* BaRh2Sn (P6_3/mmc, no. 194): r²SCAN DOS at the Fermi level (SOC included) 0.66 per eV per atom
* HfCrGa5 (P4/mmm): r²SCAN DOS at the Fermi level (SOC included) 0.31 per eV per atom
* La2MgSn8 (P4/mmm, no. 123): r²SCAN DOS at the Fermi level (SOC included) 0.49 per eV per atom
* YPt3P (I4mm, no. 107): r²SCAN DOS at the Fermi level (SOC included) 0.36 per eV per atom, cohesion energy calculated with SO coupling 5.66 eV/atom
* TiNi6Sn (P4/mmm, no. 123): r²SCAN DOS at the Fermi level (SOC included) 0.30 per eV per atom
* Ta2OsB2 (P4/mnc, no. 128): r²SCAN DOS at the Fermi level (SOC included) 0.37 per eV per atom, cohesion energy calculated with SO coupling 7.75 eV/atom
* Y2Pt3AuAl4 (P-4m2, no. 115): r²SCAN DOS at the Fermi level (SOC included) 0.56 per eV per atom
* Hf4Ru5Ga (P4/mmm): r²SCAN DOS at the Fermi level (SOC included) 0.19 per eV per atom
* MnIrZn2 (Fm-3m, no. 225): r²SCAN DOS at the Fermi level (SOC included) 0.26 per eV per atom, cohesion energy calculated with SO coupling 3.45 eV/atom
* Sn3Se (Pmm2, no. 25): r²SCAN+rVV10 DOS at the Fermi level (SOC included) 0.36 per eV per atom
* iron ditelluride (Pa-3, no. 205): r²SCAN DOS at the Fermi level (SOC included) 0.45 per eV per atom
* ScHfIn (I4mm, no. 107): r²SCAN DOS at the Fermi level (SOC included) 0.64 per eV per atom